Calculated properties

| formula | space group | theory | result |
|---|---|---|---|
| Sr2AgSb | Amm2 | r2SCAN+rVV10 | volume of the unit cell 259.1 Å³; number of atoms in the cell 8 |
| Na<sub>2</sub>CsSbSeS<sub>3</sub> | Cm, No. 8 | r2SCAN+SOC | volume of the unit cell (Z = 2) 494.7 Å³ |